Ba3SrMg2Si4O14 [Cm], +3% strain along [010], no Poisson relaxation | DFT-HSE06 | calculated smallest direct gap: 6.198 eV | energy relative to the unstrained cell: 6.237 meV/atom | uniaxial stress, positive in tension: 4.744 GPa
C5H10N2Se2 [C2/c], on the lattice of C5H10N2S2 | HSE06+D3 | calculated smallest direct gap: 3.762 eV